Calculated properties

Crystal & Space group & Functional & Result \\
\hline
TiZr$_{3}$Co$_{4}$ & Pmmm & DFT (PBEsol) & unit-cell volume 117.8 Å³; number of formula units Z 1 \\
CsAuSb & C2/m & r2SCAN meta-GGA & cell volume V (12 atoms) 433.1 Å³ \\
YPtGe & I4$_{1}$md & r2SCAN meta-GGA & unit-cell volume 250.3 Å³; number of formula units Z 4 \\
InSiGe$_{2}$C$_{3}$N & Pm & r2SCAN+D3(BJ)-ATM & conventional cell volume (Z = 1) 97.50 Å³ \\
Ga$_{3}$P$_{2}$As & I$\bar{4}$m2 & DFT-LDA & cell volume V 244.4 Å³; number of formula units Z 2 \\
Ga$_{3}$Al$_{2}$N$_{4}$Sb & R3m & DFT (PBEsol) & unit-cell volume (hexagonal axes, Z = 3) 412.8 Å³ \\
silver subfluoride (Ag$_{2}$F) & P$\bar{3}$m1 & DFT (PBEsol) & volume of the unit cell (Z = 1) 43.14 Å³ \\
InGa$_{2}$Al$_{3}$N$_{6}$ & P3m1 & DFT (PBEsol) & unit cell volume (12 atoms) 138.6 Å³ \\
InGa$_{3}$O$_{6}$ & R3 & PET-OMAD-S (machine-learned potential) & volume of the conventional unit cell (hexagonal axes) 312.7 Å³; number of formula units Z 3 \\
CaIn$_{2}$TiO$_{6}$ & R3 & MACE-MPA-0 (machine-learned potential) & unit cell volume (hexagonal axes) 386.9 Å³; number of formula units Z 3 \\
ScInAlN$_{3}$ & I4mm & PET-MAD-S 1.6 (machine-learned potential) & cell volume 130.2 Å³; number of atoms in the cell 12 \\
WNi$_{2}$Al$_{3}$ & P4/mmm & PET-OMat-S (machine-learned potential) & cell volume 78.80 Å³; number of formula units Z 1 \\